First-principles data

formula; space group; system; theory; result
In₂Se₇; P2₁/c; -; r2SCAN+D4; bulk modulus K 14 GPa
NiPtAu; I4mm; -; DFT (r2SCAN); "imaginary part of the interband dielectric function at 0.5 eV 155; imaginary part of the interband dielectric function at 0.75 eV 89; imaginary part of the interband dielectric function at 1 eV 61; imaginary part of the interband dielectric function at 1.25 eV 45; imaginary part of the interband dielectric function at 1.5 eV 32; imaginary part of the interband dielectric function at 2 eV 21"
Ti₂AuC; Cmcm; -; DFT (r2SCAN); "elastic tensor component C11 322 GPa; elastic tensor component C12 89.6 GPa; elastic tensor component C13 104 GPa; elastic tensor component C22 255 GPa; elastic tensor component C23 159 GPa; elastic tensor component C33 322 GPa"
CsAu₂F₇; C2/c; substitutional S on the F site (S_F), 4e (0, 0.68, 0.25), under optimal growth conditions for forming this defect; r2SCAN with HSE06 band edges; "E_form at the VBM (q = +1) 2.84 eV; E_form at the VBM (q = 0) 4.70 eV; E_form at the VBM (q = -1) 7.92 eV"
C₁₆H₆O₈Pb₂; C2/m; -; r2SCAN+rVV10; "electron effective mass me* at 2° from the (001) normal 0.45 m₀; effective electron mass at 2° to the a direction 1.2 m₀"
PbUCl₆; P3̄1c; -; r2SCAN+U; "effective DOS Nv (T = 300 K) 2.4e+20 cm⁻³; energy offset ΔE to the next same-spin valence band 0.00 eV; energy separation between the spin-up and spin-down valence-band maxima 0.75 eV"
Pt3Ni; R-3m; (11-20) surface, 4.1 Å film; hybrid DFT (HSE06); theoretical band gap Eg 0.00 eV
InP/In₀.₈₇₅Ga₀.₁₂₅As₀.₁₂₅P₀.₈₇₅ heterostructure, strained to GaP₀.₃₇₅Sb₀.₆₂₅ (001); -; -; HSE06 with spin–orbit coupling; "CBO (second layer − the first layer) -0.046 eV; VBO (first layer − the second layer) -0.061 eV; theoretical Eg(first layer) 1.393 eV; theoretical Eg(second layer) 1.286 eV"
AgPb₂TeO₆; R3; -; DFT (r2SCAN); "Ag 4d projected DOS at the Fermi level (states/eV per Ag atom) 0.16; Pb 6s projected DOS at the Fermi level (states/eV per Pb atom) 0.12; Pb 6p projected DOS at the Fermi level (states/eV per Pb atom) 0.008; Te 5s projected DOS at the Fermi level (states/eV per Te atom) 0.001; Te 5p projected DOS at the Fermi level (states/eV per Te atom) 0.002; O 2p projected DOS at the Fermi level (states/eV per O atom) 0.11"
LiMgSbO₄; Imma; -; DFT (r2SCAN); "convex hull distance ΔE_hull 22 meV atom⁻¹; cohesive energy Ec 4.62 eV atom⁻¹; mass density 4.55 g/cc; SOC-corrected formation energy -2.163 eV atom⁻¹"
Mg2VRh3; P4/mmm; -; DFT (r2SCAN); "abs(CQ) for V 2.35 MHz; maximum vanadium nuclear quadrupole resonance (NQR) frequency 0.504 MHz"
HfOsGe; P6̄2m; -; DFT (r2SCAN); "shear modulus 110 GPa; Young's modulus of elasticity 283 GPa; Poisson coefficient 0.29; mass density 15 g/cc; B 223 GPa; A^U 0.08"